{"compound": "Rb2ZnO2", "space_group": "Ibam", "method": "AM05", "cell volume V [Å³]": 382.2, "number of atoms in the cell": 20}
{"compound": "BaSr4O5", "space_group": "R3m", "method": "DFT (r2SCAN)", "volume of the unit cell (hexagonal axes) [Å³]": 533.1, "number of atoms in the cell": 30}
{"compound": "K2Ca2SbBi", "space_group": "P4mm", "method": "DFT-PBEsol", "volume of the unit cell (Z = 1) [Å³]": 232.2}
{"compound": "HfNi15Sn4", "space_group": "P4/mmm", "method": "DFT (r2SCAN)", "unit cell volume [Å³]": 251.0, "number of formula units Z": 1}
{"compound": "Au2O3Se3S", "space_group": "P1", "method": "r2SCAN+rVV10", "unit cell volume (Z = 7) [Å³]": 1229}
{"compound": "zincblende magnesium selenide", "method": "AM05", "cell volume V [Å³]": 216.1, "number of formula units Z": 4, "volume per atom [Å³]": 27.01}
{"compound": "LiZr2Tc", "space_group": "P4/mmm", "method": "DFT (r2SCAN)", "unit cell volume [Å³]": 75.52, "number of formula units Z": 1, "volume per atom [Å³]": 18.88}
{"compound": "MoSi2C3", "space_group": "P3m1", "method": "PET-OMat-S (machine-learned potential)", "volume of the conventional unit cell [Å³]": 134.9, "number of formula units Z": 2, "volume per atom [Å³]": 11.24}
{"compound": "Cu3In3SiSe8", "space_group": "P-4", "method": "r2SCAN+rVV10", "unit-cell volume [Å³]": 364.5, "number of formula units Z": 1}
{"compound": "SrHgIn2Ge", "space_group": "I4mm", "method": "PET-MAD-S 1.6 (machine-learned potential)", "volume of the conventional unit cell (10 atoms) [Å³]": 262.3}
{"compound": "NaSnCl3 (sodium trichlorostannate)", "space_group": "R-3", "method": "DFT (r2SCAN)", "volume of the unit cell (hexagonal axes) [Å³]": 882.0, "number of formula units Z": 6}
{"compound": "NaAgHgSiSeTe3", "space_group": "P1", "method": "hybrid DFT (HSE06)", "unit cell volume (8 atoms) [Å³]": 251.7}
{"compound": "Pt2Al3", "space_group": "P-3m1", "method": "HISS", "volume of the conventional unit cell (Z = 1) [Å³]": 78.85}
{"compound": "SrNbVO6", "space_group": "P21/c", "method": "DFT (r2SCAN)", "volume of the conventional unit cell [Å³]": 511.6, "number of atoms in the cell": 36, "volume per atom [Å³]": 14.21}
{"compound": "NiAgZnBi2", "space_group": "P1", "method": "r2SCAN+rVV10", "volume of the unit cell (80 atoms) [Å³]": 1822}
{"compound": "Cd2SnSiP4", "space_group": "I-4", "method": "DFT (r2SCAN)", "unit cell volume [Å³]": 373.1, "number of formula units Z": 2, "volume per atom [Å³]": 23.32}